Calculated properties

| Crystal | Symmetry | Method | Result |
|---|---|---|---|
| Y₁₂Cu₅Sn | Immm | r²SCAN | mean Bader effective charge QB of Y 1.08 e; mean Bader effective charge QB of Cu -2.09 e; mean Bader effective charge QB of Sn -2.48 e |
| SrPbBi2TiNb2O12 | I4mm | r²SCAN | mean Bader effective charge QB of Sr 1.64 e; mean Bader effective charge QB of Pb 1.46 e; mean Bader effective charge QB of Bi 1.99 e; mean Bader effective charge QB of Ti 2.34 e; mean Bader effective charge QB of Nb 2.88 e; mean Bader effective charge QB of O -1.26 e |
| CsSrVS₄ | P2₁/m | r2SCAN+rVV10 | mean Bader effective charge QB of Cs 0.84 e; mean Bader effective charge QB of Sr 1.56 e; mean Bader effective charge QB of V 1.60 e; mean Bader effective charge QB of S -1.00 e |
| Cs5KH6 | C2/m | r2SCAN+rVV10 | mean Bader effective charge QB of Cs 0.76 e; mean Bader effective charge QB of K 0.80 e; mean Bader effective charge QB of H -0.76 e |
| Y2Ge9 | Pmmn | r²SCAN | mean Bader effective charge QB of Y 1.67 e; mean Bader effective charge QB of Ge -0.37 e |
| Au₃Sn₂Si | C2/c | r²SCAN | mean Bader effective charge QB of Au -0.77 e; mean Bader effective charge QB of Sn 0.70 e; mean Bader effective charge QB of Si 0.90 e |
| C₁₀H₁₂O₄ | P2₁/c | r2SCAN+rVV10 | mean Bader effective charge QB of C 0.39 e; mean Bader effective charge QB of H 0.06 e; mean Bader effective charge QB of O -1.16 e |
| Cs₂LaCeS₄ | P-3m1 | r2SCAN+rVV10 | mean Bader effective charge QB of Cs 0.78 e; mean Bader effective charge QB of La 1.92 e; mean Bader effective charge QB of Ce 1.89 e; mean Bader effective charge QB of S -1.35 e |
| Ca₂(CO₃)F₂ | Pbcn | r²SCAN | mean Bader effective charge QB of Ca 1.68 e; mean Bader effective charge QB of C 2.37 e; mean Bader effective charge QB of O -1.34 e; mean Bader effective charge QB of F -0.85 e |
| Y₂Ru₂Zn₃ | C2/m | r²SCAN | mean Bader effective charge QB of Y 1.62 e; mean Bader effective charge QB of Ru -1.28 e; mean Bader effective charge QB of Zn -0.23 e |
| CaTi(BO₃)₂ | R-3 | r²SCAN | mean Bader effective charge QB of Ca 1.67 e; mean Bader effective charge QB of Ti 2.43 e; mean Bader effective charge QB of B 2.42 e; mean Bader effective charge QB of O -1.49 e |
| V₄MoSb₄ | I4/m | r²SCAN | mean Bader effective charge QB of V 0.84 e; mean Bader effective charge QB of Mo -0.26 e; mean Bader effective charge QB of Sb -0.77 e |
| ordered Ag₂Te₀.₇₅Se₀.₂₅ | P1 | r²SCAN | mean Bader effective charge QB of Ag 0.18 e; mean Bader effective charge QB of Te -0.32 e; mean Bader effective charge QB of Se -0.53 e |
| CsRb4I5 | Immm | r2SCAN+rVV10 | mean Bader effective charge QB of Cs 0.80 e; mean Bader effective charge QB of Rb 0.83 e; mean Bader effective charge QB of I -0.82 e |
| diyttrium tritelluride (Y₂Te₃) | C2/m | r2SCAN+rVV10 | mean Bader effective charge QB of Y 1.86 e; mean Bader effective charge QB of Te -1.24 e |
| LaY2Al | P4/mmm | r²SCAN | mean Bader effective charge QB of La -0.22 e; mean Bader effective charge QB of Y 0.97 e; mean Bader effective charge QB of Al -1.72 e |
| Ag₅Al₇ | Pmm2 | r²SCAN | mean Bader effective charge QB of Ag -0.64 e; mean Bader effective charge QB of Al 0.46 e |
| BaCuZnF₇ | P2₁/c | r²SCAN | mean Bader effective charge QB of Ba 1.77 e; mean Bader effective charge QB of Cu 1.75 e; mean Bader effective charge QB of Zn 1.53 e; mean Bader effective charge QB of F -0.72 e |
| NaAg₂Cd₄ | I4/mmm | r²SCAN | mean Bader effective charge QB of Na 0.81 e; mean Bader effective charge QB of Ag -0.27 e; mean Bader effective charge QB of Cd -0.07 e |
| Zn₂FeTa₂O₈ | C2/c | r2SCAN+U | mean Bader effective charge QB of Zn 1.37 e; mean Bader effective charge QB of Fe 1.55 e; mean Bader effective charge QB of Ta 2.99 e; mean Bader effective charge QB of O -1.28 e |
| Er₂Zn₁₇ | R-3m | r²SCAN | mean Bader effective charge QB of Er 1.55 e; mean Bader effective charge QB of Zn -0.18 e |
| GdPaO₄ | R-3m | r²SCAN | mean Bader effective charge QB of Gd 2.20 e; mean Bader effective charge QB of Pa 2.98 e; mean Bader effective charge QB of O -1.30 e |
| TlAcUO₆ | P-31c | r²SCAN | mean Bader effective charge QB of Tl 1.64 e; mean Bader effective charge QB of Ac 2.40 e; mean Bader effective charge QB of U 2.98 e; mean Bader effective charge QB of O -1.17 e |
| AgZnGa₂ | C2/c | r²SCAN | mean Bader effective charge QB of Ag -0.23 e; mean Bader effective charge QB of Zn 0.11 e; mean Bader effective charge QB of Ga 0.06 e |